Simulation summary

formula	symmetry	system	expt.	method	remark	result
CaCuGe2O6	C2/c	-	-	r2SCAN+U	-	magnetic moment per atom 0.0 μB per atom
Ti3Sn	Cmcm, no. 63	-	-	DFT-r2SCAN	-	maximum local magnetic moment 0.95 μ_B; magnetization 0.00 T; magnitude of the spin polarization at the Fermi level 0.00 %; energy gain of the FM state over the most stable alternative spin configuration -89 meV per magnetic atom
Cu2MoO5	C2/m	-	-	DFT-r2SCAN	-	stiffness coefficient c44 16.8 GPa; stiffness coefficient c55 48.5 GPa; stiffness coefficient c66 24.5 GPa; stiffness coefficient c15 26.5 GPa; stiffness coefficient c25 25.1 GPa; stiffness coefficient c35 56.5 GPa
CaAc4Se7	Cm	-	-	r2SCAN+rVV10	-	convex hull distance ΔE_hull 59 meV atom⁻¹; cohesive energy 5.36 eV/atom; theoretical density 6.53 g/cm3; spin-orbit-corrected formation energy per atom -2.313 eV/atom
KFe3Mo2O11	P321, no. 150	-	-	r2SCAN+U	-	magnetic moment per atom 0.0 μB per atom
HfNbRu2	P4/mmm, no. 123	-	-	DFT-r2SCAN	-	on-site magnetic moment m_Ru 0.16 μ_B
Tl6Fe3Br14	P1, no. 1	-	-	r2SCAN+U+rVV10	-	VBM-referenced center of mass of the occupied Br 4p partial DOS -2.03 eV
C3HClS3	P2_1/c, no. 14	-	-	r2SCAN+rVV10	-	⟨q_Bader⟩(C) -0.31 e; ⟨q_Bader⟩(H) 0.16 e; ⟨q_Bader⟩(S) 0.31 e; ⟨q_Bader⟩(Cl) -0.17 e
ScPt(110)/InGaSb2(100) [zincblende (110)] stack	-	-	-	r2SCAN+rVV10	this method failed a lab check: work of separation	work of separation (WoS) 1.62 J m⁻²
chalcopyrite CdSiP2	-	structure from r2SCAN relaxation	band gap 2.2 eV (chalcopyrite, 298 K)	an optimally tuned hybrid with spin-orbit coupling	-	calculated band-gap energy 2.1 eV
Ca6Zn2N	Fm-3m, no. 225	-	-	DFT-r2SCAN	-	shear modulus 17.1 GPa; elastic modulus (E) 43.6 GPa; ν 0.27; theoretical density 2.61 g/cm3; bulk modulus 32.1 GPa; elastic anisotropy (universal index) 1.9
MgNi2O4	I4_1/amd, no. 141	-	-	r2SCAN+U	-	depth of the other spin channel's band edge below the valence band maximum 1.07 eV; energy of the other spin channel's band edge above the conduction band minimum 1.49 eV
Cs2Ge2S5	C2/c, no. 15	-	-	r2SCAN+rVV10 shifted to the HSE06 gap	-	index of refraction at 34° to the a-axis for a wavelength of 589 nm 2.11; real part of the refractive index for E ∥ b at 589 nm 2.12; n at 589 nm along the indicatrix axis 52° from the crystallographic c axis 2.13
(103)-oriented Lu2NiAg surface	P4/mmm, no. 123	without spin polarization	-	DFT-r2SCAN	-	work function φ 3.3 eV
Eu3MnO6	R-3, no. 148	-	-	r2SCAN+U	-	oxygen 2p occupation number per atom 4.9; occupied O 2p band centre relative to EF -3.61 eV
Sr4Mn3O10	Cmce	-	-	r2SCAN+U	-	shear modulus 61.0 GPa; elastic modulus (E) 156 GPa; ν 0.28; theoretical density 5.24 g/cm3; bulk modulus 115 GPa; elastic anisotropy (universal index) 0.20